## ScZr3Fe2Ru2Sn4 [Pm]
DFT-r2SCAN results
density: 7.93 g/cm³
cohesive energy: 5.06 eV/atom
states at Fermi level: 0.517 per eV per atom

## Bi2GeS4 [R-3m], one bismuth and one germanium atom with their lattice sites swapped, charge: 0
r2SCAN+rVV10 results
energy to exchange two nearby atoms: -0.04 eV

## CuCo4GaS8 [F-43m], mobile holes (h⁺)
HSE06 + SOC results
Seebeck coefficient at 600 K (doping 1e+18 per cm³): 721 μV/K
Seebeck coefficient at 600 K (doping 1e+19 per cm³): 523 μV/K
Seebeck coefficient at 600 K (doping 1e+20 per cm³): 327 μV/K
Seebeck coefficient at 600 K (doping 1e+21 per cm³): 148 μV/K

## Ag2SiTe2Se [Cmc2_1]
r2SCAN+rVV10 shifted to the HSE06 gap results
refractive index at 589 nm (along a): 3.65
refractive index at 589 nm (along b): 3.18
refractive index at 589 nm (along c): 3.17

## MnAl(201)/Li3N(10-10) interface
r2SCAN+rVV10 results
remark: this method failed a lab check: work of separation
work of separation: 1.47 J/m²

## cubic perovskite SrRuO3(210) surface, top layer SrO, then RuO2
DFT-r2SCAN results
work function: 2.57 eV
observed: SrRuO3 (Pnma): work function 5.3 eV (approximate value)

## SrGaPO [P6_3mc]
DFT-r2SCAN results
quadrupole coupling size (Ga): 14.0 MHz
highest NQR line (Ga): 7.02 MHz
field gradient Vzz (P): -5.80 ×10²¹ V/m²
field gradient's asymmetry (P): 0.00
field gradient Vzz (O): 6.32 ×10²¹ V/m²
field gradient's asymmetry (O): 0.00

## Cu3In7 [Im-3m]
DFT-r2SCAN results
elastic constant (C11): 79.5 GPa
elastic constant (C12): 57.2 GPa
elastic constant (C44): 16.9 GPa

## Ba2MgPd2Al [Ibam]
r2SCAN+rVV10 results
reflectance (450 nm): 56 %
reflectance (550 nm): 57 %
reflectance (633 nm): 65 %
reflectance (650 nm): 66 %

## YPtAl3 [I4mm]
DFT-r2SCAN results
mean Bader basin volume (Y): 16.4 Å³
mean Bader basin volume (Pt): 36.8 Å³
mean Bader basin volume (Al): 14.0 Å³

## Gd3NbO7 [C222_1]
DFT-r2SCAN results
mean electron mass: 1.50 m_e

## BaCo4Sb12 [Im-3]
DFT-r2SCAN results
states at Fermi level with spin-orbit coupling: 0.33 per eV per atom

## PtSb(10-10)/ZnSe(110) interface
r2SCAN+rVV10 results
shortest distance across: 2.74 Å
interface dipole: -0.424 eV

## alpha-CF4 [C2/c], at 4 GPa
HSE06+D3 results
lowest optical phonon at the zone centre (negative if imaginary): 69.01 cm⁻¹

## TaB2(0001)/orthorhombic BiVO4(010) contact
r2SCAN+rVV10 with HSE06 band edges results
remark: this method failed a lab check: a barrier's change between two metals on one substrate
hole barrier: 3.22 eV

## Hf3S2Se3Te [Cm], sheet, 1 layer
PET-OMAD-S (machine-learned potential) results
remark: doubtful: it includes the strain energy of another functional's geometry
energy of formation: -1.32 eV/atom

## Ag3MoO3F3 [R3]
DFT-HSE06 results
calculated band gap: 3.32 eV

## Mg2Ga2S5 [P-3m1], conduction electrons
r2SCAN + SOC results
Seebeck coefficient at 900 K (doping 1e+18 per cm³): -494 μV/K
Seebeck coefficient at 900 K (doping 1e+19 per cm³): -303 μV/K
Seebeck coefficient at 900 K (doping 1e+20 per cm³): -160 μV/K

## HoNiSb(110)/Cu3TaS4(110) heterointerface
r2SCAN+rVV10 with HSE06 band edges results
remark: 4f levels left out
valence offset (film less substrate): 1.41 eV
conduction offset (film less substrate): -1.03 eV

## HfCo4P2 [P4_2/mnm]
DFT-r2SCAN results
volume: 11.8 Å³/atom

## Mg2BeTe3 [Cc]
r2SCAN-L results
calculated smallest direct gap: 2.918 eV

## Sc2Rh4Ir2B [I4/mmm]
DFT-r2SCAN results
interband ε2 (3 eV): 17
interband ε2 (5 eV): 8.0

## YMnF5 [C2/c]
r2SCAN+U results
elastic constant (C46): -9.8 GPa

## HgAuTe2 [R-3m]
DFT-r2SCAN results
net moment: 0.00 μB/atom